Computed values

| formula | space group | case | theory | remark | result |
|---|---|---|---|---|---|
| Ba2CuPd3Zn4 | C222, #21 | - | r²SCAN | - | lattice constant a 6.601 Å; lattice constant b 10.13 Å; lattice constant c 6.240 Å; density 7.313 g/cm³; mean distance to the nearest neighbour 2.705 Å; shortest distance from Pd to its first shell of neighbours 2.543 Å |
| Zn2Si | Fm-3m | - | r²SCAN | - | density 5.296 g/cm³; mean distance to the nearest neighbour 2.529 Å; lattice constant a 5.840 Å; mean distance from the Zn site to its 4 nearest neighbours 2.529 Å |
| Ba2MnNbS6 | Fm-3m, #225 | - | r²SCAN | - | mean Bader charge (Ba) 1.55 e; mean Bader charge (Mn) 1.36 e; mean Bader charge (Nb) 2.04 e; mean Bader charge (S) -1.08 e |
| Mn6Co5Ge | Imm2, #44 | - | r²SCAN | - | shear modulus 101 GPa; Young's modulus 250 GPa |
| Ca2Bi2O2S3 | C2/m, #12 | - | r²SCAN | - | energy above hull 13 meV/atom; cohesive energy 4.27 eV/atom; density 5.30 g/cm³; formation energy with spin-orbit coupling -1.602 eV/atom |
| a-SiYOxNy (Si:Y = 78:22, O:N = 27:73) | - | - | r2SCAN+rVV10 | a learned potential made the glass; this method failed its lab check; its conductivities tend to be low | Allen-Feldman thermal conductivity (100 K) 0.387 W/(m K); Allen-Feldman thermal conductivity (150 K) 0.599 W/(m K); Allen-Feldman thermal conductivity (200 K) 0.763 W/(m K); Allen-Feldman thermal conductivity (250 K) 0.887 W/(m K); Allen-Feldman thermal conductivity (400 K) 1.11 W/(m K); Allen-Feldman thermal conductivity (500 K) 1.18 W/(m K) |
| YCoC | P42/mmc, #131 | T = 600 K | r²SCAN | - | frequency below which heat is carried (50%) 150 cm-1; frequency below which heat is carried (90%) 291 cm-1 |
| ordered Ga0.25In0.75N | Imm2, #44 | - | HSE06 | - | theoretical smallest direct gap 1.248 eV |